{"compound": "Ti2Cu3Al3", "space_group": "Pmmm", "method": "r²SCAN", "energy above hull [meV/atom]": 99, "cohesive energy [eV/atom]": 4.25, "states at Fermi level [per eV per atom]": 0.65, "unenhanced Sommerfeld coefficient [mJ/(mol K²)]": 12.24, "density [g/cm³]": 5.40}
{"compound": "Zr4SnC2Se", "space_group": "P-6m2", "method": "r²SCAN", "energy above hull [meV/atom]": 7, "cohesive energy [eV/atom]": 6.60, "states at Fermi level [per eV per atom]": 0.37, "unenhanced Sommerfeld coefficient [mJ/(mol K²)]": 6.88, "density [g/cm³]": 7.03, "formation energy with spin-orbit coupling [eV/atom]": -1.128}
{"compound": "Sr3In2Ge", "space_group": "Cmcm", "method": "r²SCAN", "energy above hull [meV/atom]": 18, "cohesive energy [eV/atom]": 2.96, "states at Fermi level [per eV per atom]": 0.41, "unenhanced Sommerfeld coefficient [mJ/(mol K²)]": 5.76, "density [g/cm³]": 4.64}
{"compound": "Nb2CoSi2", "space_group": "C2/m", "method": "r²SCAN", "energy above hull [meV/atom]": 19, "cohesive energy [eV/atom]": 6.05, "states at Fermi level [per eV per atom]": 0.30, "unenhanced Sommerfeld coefficient [mJ/(mol K²)]": 3.60, "density [g/cm³]": 7.06}
{"compound": "CrNi5Rh6", "space_group": "Cmmm", "method": "r²SCAN", "energy above hull [meV/atom]": 42, "cohesive energy [eV/atom]": 4.96, "states at Fermi level [per eV per atom]": 0.96, "unenhanced Sommerfeld coefficient [mJ/(mol K²)]": 27.2, "density [g/cm³]": 10.61}
{"compound": "Ca2MgCu4", "space_group": "I4/mcm", "method": "r²SCAN", "energy above hull [meV/atom]": 71, "cohesive energy [eV/atom]": 3.11, "states at Fermi level [per eV per atom]": 0.37, "unenhanced Sommerfeld coefficient [mJ/(mol K²)]": 6.16, "density [g/cm³]": 4.16}
{"compound": "CoRh6Ir", "space_group": "P4/mmm", "method": "r²SCAN", "energy above hull [meV/atom]": 21, "cohesive energy [eV/atom]": 5.56, "states at Fermi level [per eV per atom]": 0.98, "unenhanced Sommerfeld coefficient [mJ/(mol K²)]": 18.48, "density [g/cm³]": 13.33, "formation energy with spin-orbit coupling [eV/atom]": -0.002}
{"compound": "Sc4Pt2In5", "space_group": "P2/m", "method": "r²SCAN", "energy above hull [meV/atom]": 23, "cohesive energy [eV/atom]": 4.39, "states at Fermi level [per eV per atom]": 0.52, "unenhanced Sommerfeld coefficient [mJ/(mol K²)]": 13.5, "density [g/cm³]": 8.05, "formation energy with spin-orbit coupling [eV/atom]": -0.800}
{"compound": "Zr3Fe4Ge2Si2", "space_group": "Immm", "method": "r²SCAN", "energy above hull [meV/atom]": 10, "cohesive energy [eV/atom]": 5.38, "states at Fermi level [per eV per atom]": 0.51, "unenhanced Sommerfeld coefficient [mJ/(mol K²)]": 13.2, "density [g/cm³]": 6.96}
{"compound": "ZrTi2NiPd3As4", "space_group": "Pm", "method": "r²SCAN", "energy above hull [meV/atom]": 27, "cohesive energy [eV/atom]": 4.74, "states at Fermi level [per eV per atom]": 0.18, "unenhanced Sommerfeld coefficient [mJ/(mol K²)]": 4.7, "density [g/cm³]": 7.85}
{"compound": "Hf2AuAl", "space_group": "P4/mmm", "method": "r²SCAN", "energy above hull [meV/atom]": 96, "cohesive energy [eV/atom]": 5.37, "states at Fermi level [per eV per atom]": 0.76, "unenhanced Sommerfeld coefficient [mJ/(mol K²)]": 7.20, "density [g/cm³]": 12.85, "formation energy with spin-orbit coupling [eV/atom]": -0.449}
{"compound": "TiV4Ru5", "space_group": "P4/mmm", "method": "r²SCAN", "energy above hull [meV/atom]": 27, "cohesive energy [eV/atom]": 5.89, "states at Fermi level [per eV per atom]": 0.90, "unenhanced Sommerfeld coefficient [mJ/(mol K²)]": 21.1, "density [g/cm³]": 9.22}
{"compound": "SrAg2GeSi", "space_group": "I4mm", "method": "r²SCAN", "energy above hull [meV/atom]": 10, "cohesive energy [eV/atom]": 3.55, "states at Fermi level [per eV per atom]": 0.28, "unenhanced Sommerfeld coefficient [mJ/(mol K²)]": 3.30, "density [g/cm³]": 6.44}
{"compound": "Hf2Zn", "space_group": "I4/mcm", "method": "r²SCAN", "energy above hull [meV/atom]": 45, "cohesive energy [eV/atom]": 4.89, "states at Fermi level [per eV per atom]": 0.72, "unenhanced Sommerfeld coefficient [mJ/(mol K²)]": 5.07, "density [g/cm³]": 12.16, "formation energy with spin-orbit coupling [eV/atom]": -0.156}
{"compound": "Au2GaSn", "space_group": "Pmmn", "method": "r²SCAN", "energy above hull [meV/atom]": 23, "cohesive energy [eV/atom]": 3.39, "states at Fermi level [per eV per atom]": 0.29, "unenhanced Sommerfeld coefficient [mJ/(mol K²)]": 2.76, "density [g/cm³]": 11.64, "formation energy with spin-orbit coupling [eV/atom]": -0.164}
{"compound": "Mo2Cr3B2", "space_group": "C2/m", "method": "r²SCAN", "energy above hull [meV/atom]": 74, "cohesive energy [eV/atom]": 5.10, "states at Fermi level [per eV per atom]": 0.49, "unenhanced Sommerfeld coefficient [mJ/(mol K²)]": 8.05, "density [g/cm³]": 7.99}
{"compound": "La6AsP5", "space_group": "C2/m", "method": "r2SCAN+rVV10", "energy above hull [meV/atom]": 2, "cohesive energy [eV/atom]": 5.67, "states at Fermi level [per eV per atom]": 0.015, "unenhanced Sommerfeld coefficient [mJ/(mol K²)]": 0.5, "density [g/cm³]": 5.26}
{"compound": "Pd3Au8", "space_group": "C2/m", "method": "r²SCAN", "energy above hull [meV/atom]": 0.0, "cohesive energy [eV/atom]": 3.71, "states at Fermi level [per eV per atom]": 0.26, "unenhanced Sommerfeld coefficient [mJ/(mol K²)]": 6.8, "density [g/cm³]": 17.08, "formation energy with spin-orbit coupling [eV/atom]": -0.106}
{"compound": "CuAgAuAl", "space_group": "F-43m", "method": "r²SCAN", "energy above hull [meV/atom]": 61, "cohesive energy [eV/atom]": 3.61, "states at Fermi level [per eV per atom]": 0.25, "unenhanced Sommerfeld coefficient [mJ/(mol K²)]": 2.36, "density [g/cm³]": 10.91, "formation energy with spin-orbit coupling [eV/atom]": -0.180}
{"compound": "Sr2RhCu", "space_group": "Amm2", "method": "r²SCAN", "energy above hull [meV/atom]": 38, "cohesive energy [eV/atom]": 3.41, "states at Fermi level [per eV per atom]": 0.37, "unenhanced Sommerfeld coefficient [mJ/(mol K²)]": 3.44, "density [g/cm³]": 5.29}
{"compound": "Sc4ZrAu5", "space_group": "Pmmm", "method": "r²SCAN", "energy above hull [meV/atom]": 18, "cohesive energy [eV/atom]": 4.68, "states at Fermi level [per eV per atom]": 0.56, "unenhanced Sommerfeld coefficient [mJ/(mol K²)]": 13.2, "density [g/cm³]": 10.71, "formation energy with spin-orbit coupling [eV/atom]": -0.825}
{"compound": "Sr2Zn3Al", "space_group": "Fmmm", "method": "r²SCAN", "energy above hull [meV/atom]": 26, "cohesive energy [eV/atom]": 2.17, "states at Fermi level [per eV per atom]": 0.68, "unenhanced Sommerfeld coefficient [mJ/(mol K²)]": 9.54, "density [g/cm³]": 4.29}
{"compound": "YAgGa5", "space_group": "P4/mmm", "method": "r²SCAN", "energy above hull [meV/atom]": 102, "cohesive energy [eV/atom]": 3.27, "states at Fermi level [per eV per atom]": 0.37, "unenhanced Sommerfeld coefficient [mJ/(mol K²)]": 6.09, "density [g/cm³]": 6.68}
{"compound": "CaZn7Al5", "space_group": "Imm2", "method": "r²SCAN", "energy above hull [meV/atom]": 77, "cohesive energy [eV/atom]": 2.42, "states at Fermi level [per eV per atom]": 0.29, "unenhanced Sommerfeld coefficient [mJ/(mol K²)]": 8.7, "density [g/cm³]": 4.89}
{"compound": "Sr3CaCu", "space_group": "Pm-3m", "method": "r²SCAN", "energy above hull [meV/atom]": 81, "cohesive energy [eV/atom]": 2.23, "states at Fermi level [per eV per atom]": 0.73, "unenhanced Sommerfeld coefficient [mJ/(mol K²)]": 8.55, "density [g/cm³]": 2.70}
{"compound": "NiPt4Au", "space_group": "P4/mmm", "method": "r²SCAN", "energy above hull [meV/atom]": 31, "cohesive energy [eV/atom]": 5.17, "states at Fermi level [per eV per atom]": 0.65, "unenhanced Sommerfeld coefficient [mJ/(mol K²)]": 9.24, "density [g/cm³]": 19.21, "formation energy with spin-orbit coupling [eV/atom]": -0.034}
{"compound": "HfNb2In", "space_group": "Imm2", "method": "r²SCAN", "energy above hull [meV/atom]": 88, "cohesive energy [eV/atom]": 5.46, "states at Fermi level [per eV per atom]": 1.03, "unenhanced Sommerfeld coefficient [mJ/(mol K²)]": 9.76, "density [g/cm³]": 10.08, "formation energy with spin-orbit coupling [eV/atom]": -0.053}
{"compound": "Ca4Mg2Zn3", "space_group": "C2/m", "method": "r²SCAN", "energy above hull [meV/atom]": 102, "cohesive energy [eV/atom]": 1.91, "states at Fermi level [per eV per atom]": 0.70, "unenhanced Sommerfeld coefficient [mJ/(mol K²)]": 14.85, "density [g/cm³]": 2.76}
{"compound": "YRh2Pt3", "space_group": "Cmmm", "method": "r²SCAN", "energy above hull [meV/atom]": 75, "cohesive energy [eV/atom]": 5.97, "states at Fermi level [per eV per atom]": 0.67, "unenhanced Sommerfeld coefficient [mJ/(mol K²)]": 9.42, "density [g/cm³]": 13.98, "formation energy with spin-orbit coupling [eV/atom]": -0.616}
{"compound": "ZrTaTe4", "space_group": "C2/m", "method": "r2SCAN+rVV10", "energy above hull [meV/atom]": 40, "cohesive energy [eV/atom]": 4.76, "states at Fermi level [per eV per atom]": 0.46, "unenhanced Sommerfeld coefficient [mJ/(mol K²)]": 6.48, "density [g/cm³]": 7.49, "formation energy with spin-orbit coupling [eV/atom]": -0.699}
{"compound": "Ni3PdPt", "space_group": "C2/m", "method": "r²SCAN", "energy above hull [meV/atom]": 89, "cohesive energy [eV/atom]": 4.73, "states at Fermi level [per eV per atom]": 0.92, "unenhanced Sommerfeld coefficient [mJ/(mol K²)]": 10.80, "density [g/cm³]": 12.42, "formation energy with spin-orbit coupling [eV/atom]": 0.017}
{"compound": "LiPaSe2", "space_group": "R-3m", "method": "r²SCAN", "energy above hull [meV/atom]": 38, "cohesive energy [eV/atom]": 4.75, "states at Fermi level [per eV per atom]": 0.47, "unenhanced Sommerfeld coefficient [mJ/(mol K²)]": 4.44, "density [g/cm³]": 7.11, "formation energy with spin-orbit coupling [eV/atom]": -1.493}